MgCu2O4 (I41/amd) by r2SCAN meta-GGA -> elastic constant (C11) 263 GPa, elastic constant (C12) 58.8 GPa, elastic constant (C13) 45.8 GPa, elastic constant (C33) 69.3 GPa, elastic constant (C44) 29.1 GPa, elastic constant (C66) 5.1 GPa
Pd9CrSb2 (P4/mmm) by r2SCAN meta-GGA -> elastic constant (C11) 222 GPa, elastic constant (C12) 133 GPa, elastic constant (C13) 134 GPa, elastic constant (C33) 213 GPa, elastic constant (C44) 65.5 GPa, elastic constant (C66) 67.8 GPa